| Compound | Symmetry | Theory | Result |
|---|---|---|---|
| ilmenite TiFeO3 | - | HSE06 | volume of the conventional unit cell (hexagonal axes) 313.2 Å³; number of atoms in the cell 30; volume per atom 10.44 Å³ |
| Cs2BaF4 | I4/mmm | r²SCAN+D4 | volume of the conventional unit cell (Z = 2) 377.4 Å³ |
| AuPd2AgSn2 | P3m1 | HSE06 | volume of the conventional unit cell (Z = 1) 108.0 Å³ |
| Ga2Al3InN6 | P1 | r2SCAN | volume of the conventional unit cell (Z = 1) 138.2 Å³ |
| Au5Zn | Cmmm | r2SCAN | volume of the conventional unit cell 203.8 Å³; number of formula units Z 2 |
| NbMo7Si16 | P4/mmm | r2SCAN | volume of the conventional unit cell (24 atoms) 324.0 Å³ |
| Li2FeO2 | R-3m | r2SCAN | volume of the conventional unit cell (hexagonal axes, 15 atoms) 161.8 Å³ |
| Nb6Si | Cmcm | r2SCAN | volume of the conventional unit cell (28 atoms) 492.5 Å³ |
| antifluorite Li2S | Fm-3m | r2SCAN | volume of the conventional unit cell 184.3 Å³; number of atoms in the cell 12 |
| Au3Ag6In2 | C2/m | HSE12s+SOC | volume of the conventional unit cell (22 atoms) 401.9 Å³ |
| CuAl5 | P-3m1 | r2SCAN | volume of the conventional unit cell (Z = 1) 90.33 Å³ |
| Be2F3I | Cm | PBEsol+D3(BJ) | volume of the conventional unit cell 219.1 Å³; number of atoms in the cell 12 |